Crystal  Space group  Theory  Result
Y<sub>5</sub>In  P4/mmm  r²SCAN  interband ε2 (0.5 eV) 32; interband ε2 (0.75 eV) 26; interband ε2 (1 eV) 28; interband ε2 (1.25 eV) 26; interband ε2 (1.5 eV) 23; interband ε2 (2 eV) 14
ordered Zr<sub>0.5</sub>Ti<sub>0.5</sub>Fe  Fm-3m  r²SCAN  interband ε2 (3 eV) 15; interband ε2 (5 eV) 11
TbPdSn  Pnma  r²SCAN  interband ε2 (0.5 eV) 32; interband ε2 (0.75 eV) 19; interband ε2 (1 eV) 18; interband ε2 (1.25 eV) 19; interband ε2 (1.5 eV) 18; interband ε2 (2 eV) 13
Y<sub>2</sub>AgGa<sub>2</sub>  C2/m  r²SCAN  interband ε2 (0.5 eV) 58; interband ε2 (0.75 eV) 46; interband ε2 (1 eV) 38; interband ε2 (1.25 eV) 28; interband ε2 (1.5 eV) 21; interband ε2 (2 eV) 12
Ba2RhSn2  C2/m  r²SCAN  interband ε2 (3 eV) 9.0; interband ε2 (5 eV) 5.8
TiBi  P6<sub>3</sub>/mmc  r²SCAN  interband ε2 (0.5 eV) 37; interband ε2 (0.75 eV) 32; interband ε2 (1 eV) 25; interband ε2 (1.25 eV) 21; interband ε2 (1.5 eV) 16; interband ε2 (2 eV) 18
TiPd<sub>3</sub>Au<sub>4</sub>  Immm  r²SCAN  interband ε2 (0.5 eV) 46; interband ε2 (0.75 eV) 31; interband ε2 (1 eV) 29; interband ε2 (1.25 eV) 38; interband ε2 (1.5 eV) 57; interband ε2 (2 eV) 36
Sc2Rh3Si5  Ibam  r²SCAN  interband ε2 (0.5 eV) 72; interband ε2 (0.75 eV) 40; interband ε2 (1 eV) 24; interband ε2 (1.25 eV) 20; interband ε2 (1.5 eV) 17; interband ε2 (2 eV) 15